AlCrF5 (Immm) by r2SCAN+U → minimum Al–F interatomic distance 1.79 Å, minimum Cr–F interatomic distance 1.95 Å
monoclinic V32N3 (P2/m) by DFT-r2SCAN → minimum V–N interatomic distance 1.91 Å, V–V nearest-neighbor distance 2.47 Å
Fe7PtN2 (Fm-3m) by DFT-r2SCAN → minimum Fe–N interatomic distance 1.91 Å, Fe–Fe nearest-neighbor distance 2.70 Å, minimum Fe–Pt interatomic distance 2.70 Å
C8H15N3O3S (P-1) by r2SCAN+rVV10 → minimum H–N interatomic distance 1.02 Å, minimum C–H interatomic distance 1.09 Å, minimum O–N interatomic distance 1.25 Å, minimum C–N interatomic distance 1.32 Å, C–C nearest-neighbor distance 1.35 Å, minimum C–S interatomic distance 1.73 Å